Computed values

We ran PBEsol on CoGePdSi (space group P4mm) and found that its volume of the unit cell is 52.89 Å³ and its number of formula units Z is 1.
We ran r²SCAN+rVV10 on Ca4SbPO (space group P4/nmm) and found that its volume of the unit cell (14 atoms) is 340.2 Å³ and its volume per atom is 24.30 Å³.
We ran SevenNet-l3i5 (machine-learned potential) on Co6MoTi (space group P-6m2) and found that its volume of the unit cell is 92.15 Å³, its number of atoms in the cell is 8 and its volume per atom is 11.52 Å³.
When ordered Rb0.875Li0.125Ge0.75Si0.25 (space group Pa-3) is calculated with r²SCAN, the unit cell volume is 2220 Å³ and the number of atoms in the cell is 64.
When NaP (space group P4/mmm) is calculated with SCAN, the unit-cell volume (2 atoms) is 34.70 Å³.
When BiO4Re (space group Cmcm) is calculated with r²SCAN+rVV10, the cell volume is 314.9 Å³ and the number of formula units Z is 4.
We ran PET-OMat-S (machine-learned potential) on AlSbTeZn (space group R3m) and found that its conventional cell volume (hexagonal axes, 12 atoms) is 358.8 Å³ and its volume per atom is 29.90 Å³.
When PtS4Sn (space group C2/m) is calculated with LDA, the volume of the unit cell is 235.9 Å³ and the number of formula units Z is 2.
When NdPd2As2 (space group I4/mmm) is calculated with r²SCAN, the unit cell volume is 190.9 Å³ and the number of formula units Z is 2.
We ran PET-OMAD-S (machine-learned potential) on PtAg5 (space group Pm) and found that its unit cell volume (Z = 1) is 97.70 Å³.
We ran r²SCAN+rVV10 on O6TeTl2 (space group P321) and found that its volume of the conventional unit cell (Z = 3) is 358.8 Å³ and its volume per atom is 13.29 Å³.
When CuPt-ordered InGaAs2 (space group R3m) is calculated with MACE-MPA-0 (machine-learned potential), the cell volume (hexagonal axes) is 321.9 Å³ and the number of formula units Z is 3.
We ran PBE+D4 on hexagonal gallium monosulfide and found that its conventional cell volume is 169.5 Å³ and its number of formula units Z is 4.
We ran PBE on orthorhombic NiGe (space group Pnma) and found that its unit cell volume (Z = 4) is 109.9 Å³.
We ran r²SCAN+rVV10 on C2Ge2HfSi3 (space group P3m1) and found that its volume of the unit cell is 119.5 Å³ and its number of atoms in the cell is 8.
When AsLa2O2 (space group I4/mmm) is calculated with SevenNet-l3i5 (machine-learned potential), the cell volume V (Z = 2) is 210.7 Å³.
When AuKNa2O2 (space group Pnnm) is calculated with r²SCAN, the unit-cell volume is 214.3 Å³ and the number of formula units Z is 2.
When CaGe (space group Cmcm) is calculated with PBEsol, the unit cell volume (8 atoms) is 191.9 Å³.
We ran PET-MAD-S 1.6 (machine-learned potential) on Ag2BaSe4Ti (space group I222) and found that its cell volume V is 435.1 Å³ and its number of atoms in the cell is 16.
When AlGa3Se6 (space group Cm) is calculated with HSE06, the unit cell volume is 567.7 Å³ and the number of atoms in the cell is 20.
When Al7B8BeFO27Sr4 (space group R3) is calculated with r²SCAN, the volume of the unit cell (hexagonal axes) is 1973 Å³, the number of formula units Z is 3 and the volume per atom is 13.70 Å³.
When AsCsNa2Se4 (space group I-42m) is calculated with r²SCAN, the unit-cell volume is 517.2 Å³ and the number of atoms in the cell is 16.
When hcp palladium is calculated with PET-OMAD-S (machine-learned potential), the cell volume V (2 atoms) is 29.20 Å³.
When ordered Cs0.5K0.5MgAs (space group P4mm) is calculated with PET-MAD-S 1.6 (machine-learned potential), the unit cell volume is 176.6 Å³ and the number of atoms in the cell is 6.
We ran HSE12s on Cl6LiRb2Ti (space group P-3m1) and found that its conventional cell volume (10 atoms) is 267.6 Å³ and its volume per atom is 26.76 Å³.
We ran PBE on LiGaO2 (space group I41/amd) and found that its volume of the conventional unit cell is 144.5 Å³ and its number of formula units Z is 4.
We ran r²SCAN on bcc elemental gallium (space group Im-3m) and found that its volume of the conventional unit cell (2 atoms) is 36.26 Å³.
When Cu2SiTe4Zn (space group I-4) is calculated with PBE, the cell volume (16 atoms) is 437.6 Å³.
When molybdenum(IV) telluride (space group P63mc) is calculated with rev-vdW-DF2, the unit cell volume (6 atoms) is 149.7 Å³.
We ran PBEsol on GeSi (space group P-6m2) and found that its unit cell volume is 84.95 Å³ and its number of formula units Z is 2.
We ran PBEsol on Au3Cu2Zn3 (space group P-62m) and found that its cell volume V is 119.9 Å³ and its number of atoms in the cell is 8.
When HoPaO4 (space group P4/mmm) is calculated with r²SCAN, the unit cell volume (6 atoms) is 76.26 Å³.